Within r2SCAN + spin-orbit coupling, YTl2CsF6 (R-3) is found to have an energy separation of the spin-split valence bands of 0.00 meV, a valence-band spin-splitting strength αv of 0.00 eV Å, a conduction-band spin splitting of 0.00 meV and a conduction-band spin-splitting coefficient α of 0.00 eV Å.
Within r2SCAN+rVV10, a rhombohedral Bi2Se3(0001)/tetragonal BaTiO3(110) junction is found to have a work of separation W_sep of 0.299 J/m², a d_min (film–substrate) of 2.73 angstrom and an interfacial dipole of 0.0363 eV.
zinc-blende SrO was studied in DFT-HSE06, where its theoretical Eg (direct) equals 4.757 eV. When SrO (NaCl structure, Fm-3m) is measured, the smallest direct gap is 5.79 eV (2 K, at X).
Within DFT-r2SCAN, Ga3RuZr2 (P63/mmc) is found to have a highest magnetic moment on any atom of 0.24 μB, a μ0M of 0.09 T, a magnitude of the spin polarisation P at the Fermi energy of 53 % and an energy of the lowest non-ferromagnetic order relative to the ferromagnetic state of 8 meV per magnetic atom.
Within DFT-r2SCAN, Ga3PtV12 (Pmmm) is found to have a N(EF) of 1.02 per eV per atom.
Within DFT-HSE06, AuMgF6 (R-3) is found to have a theoretical minimum direct band gap of 2.58 eV and a bandgap calculated with spin–orbit coupling (SOC) of 2.45 eV.
Within PET-OMAD-S (machine-learned potential), Ga2MgSiAs4 (Aem2) is found to have a V/N of 23.1 A^3/atom.
Within r2SCAN+rVV10, Cs2GeSe3 (C2/m) is found to have a bulk modulus K of 15 GPa.
Within DFT-r2SCAN, Ni2Co(0001) (P-3m1) (remark: on (0001), with the saddle 0.41 eV below the gas) is found to have an activation barrier Ea for dissociative adsorption of H2S(g) calculated with the r2SCAN functional of 0.00 eV.
LiGdP4O12 (C2/c) was studied in DFT-r2SCAN, where its rms displacement of Li along the a axis at 298 K equals 0.121 angstrom, its root-mean-square displacement of lithium atoms along b at 298 K equals 0.101 angstrom, its rms displacement of Li along c at 298 K equals 0.116 angstrom, its rms displacement of Gd along the a axis at 298 K equals 0.076 angstrom, its root-mean-square displacement of gadolinium atoms along b at 298 K equals 0.074 angstrom and its rms displacement of Gd along c at 298 K equals 0.075 angstrom.
Within DFT-r2SCAN, PdSn5As4 (I4/mmm) is found to have a CIELAB lightness of 88, an a* of -1, a CIELAB b* of -2 and a C*ab of 2.
Within PBEsol+DMFT, TaNi2As2 (P-3m1) is found to have a largest persistent d-electron local moment in the paramagnet of 0.032 μB, a largest instantaneous d-shell moment m_inst of 0.977 μB and a mass enhancement m*/m of 1.146.
Ti3HfC2As2(11-20) (P3m1) (4.8-Å-thick slab) was studied in DFT-HSE06, where its theoretical energy gap equals 0.00 eV.
Within SevenNet-0 (machine-learned potential), Ga3InN4 (R3m) is found to have a lowest zone-center optical phonon frequency (negative if imaginary) of 76.70 cm^-1.
Within DFT-r2SCAN, Al3Ni12Zr (P4/mmm) is found to have a V/N of 11.4 A^3/atom.
the WSe2/In2Se3-tet vdW heterojunction was studied in r2SCAN+rVV10, where its interlayer binding energy per unit area equals 14.6 meV Å⁻², its interlayer distance d equals 3.51 angstrom and its interfacial dipole equals -0.0204 eV.
Within DFT-r2SCAN, AlAu4MgSc2 (R-3m) is found to have a mean atoms-in-molecules (AIM) charge on Sc of 1.66 e, a mean atoms-in-molecules (AIM) charge on Mg of 1.60 e, a mean atoms-in-molecules (AIM) charge on Au of -1.57 e and a mean atoms-in-molecules (AIM) charge on Al of 1.38 e.
Within DFT-r2SCAN, MoTaB3 (Cmcm) is found to have an elastic modulus c44 of 231 GPa, an elastic modulus c55 of 257 GPa and an elastic modulus c66 of 234 GPa.
ScYO3 (Pnma) (ε_[100] = +1.5%, uniaxial) was studied in DFT-PBEsol, where its theoretical energy gap equals 4.41 eV. In the lab, ScYO3 (amorphous) shows a band gap of 6.0 eV (film).
Within DFT-r2SCAN, Zn2Au4Ca3 (C2/m) (remark: metallic, and in good metals electrons carry most of the heat) is found to have a B/G of 3.15, a speed of longitudinal sound waves of 3.26 km s⁻¹, a transverse wave speed cT of 1.54 km s⁻¹, an average elastic wave velocity vm of 1.73 km s⁻¹, a Debye temperature (ΘD) of 184 K and a minimum lattice thermal conductivity of 0.45 W/(m·K).
Within DFT-HSE06, IrF4 (Fdd2) (at 5 gigapascals) is found to have a theoretical energy gap of 1.70 eV.
Within DFT-HSE06, Ta5Ge (Cmmm) is found to have a lowest zone-center optical phonon frequency (negative if imaginary) of 50.77 cm^-1.
Hf2MoPd (P4/mmm) was studied in DFT-r2SCAN, where its V/N equals 18.1 A^3/atom.
Mn2GaC MAX phase (P63/mmc) was studied in DFT-r2SCAN, where its formation energy per atom equals -0.17 eV per atom.